1. BaLu<sub>2</sub>O<sub>4</sub> (space group #62): DFT-r2SCAN magnetic moment per formula unit 0.00 μB
2. VMn3Rh4 (space group Im-3m): DFT-r2SCAN net moment per formula unit 14.2 μB
3. GaMnSc (space group #74): DFT-r2SCAN magnetic moment 0.00 μB per formula unit
4. Na2InNiF8 (space group P2/m): DFT (LDA) (remark: another spin order may be lower) total magnetic moment 1.00 μB/formula unit
5. LiMgSn (space group #194): r2SCAN+rVV10 total magnetic moment 0.00 μB per formula unit
6. Ge<sub>3</sub>Te<sub>4</sub> (space group #166): r2SCAN+D4 net moment per formula unit 0.00 μB
7. tusionite (B<sub>2</sub>MnO<sub>6</sub>Sn): r2SCAN+U magnetic moment per formula unit 0.00 μB
8. Al<sub>3</sub>BaGe<sub>3</sub> (space group #223): DFT-r2SCAN magnetic moment 0.00 μB per formula unit
9. CrLi<sub>4</sub>O<sub>6</sub>V (space group #5): r2SCAN+U magnetic moment 0.00 μB per formula unit
10. V3Ni20P6 (space group Fm-3m): DFT-r2SCAN (remark: the magnetic order is undecided) magnetic moment 2.80 μB/formula unit
11. CeAsO4 (space group I41/a): DFT-r2SCAN (remark: another spin order may be lower) magnetic moment 1.00 μB per formula unit
12. Ag<sub>2</sub>CdNiO<sub>4</sub> (space group #13): r2SCAN+U total magnetic moment per formula unit 0.00 μB